First-principles data

Crystal, Theory, Shortest nearest-neighbour distance across the interface [Å], Interface dipole barrier [eV]
strontium bismuth tantalate (100) with a barium tungstate (001) overlayer, r2SCAN+rVV10, 2.39, -1.20